Calculated properties

Cu16Al15SbSe16S16 (C2, no. 5), (201) facet | DFT (r2SCAN) | surface energy 0.49 J/m²
HfNb2Te4Se2 (P3m1, no. 156) | r2SCAN+rVV10 | sizes of spin moments (with spin-orbit coupling, Nb) 0.62 μB | net spin moment (with spin-orbit coupling) 1.78 μB per formula unit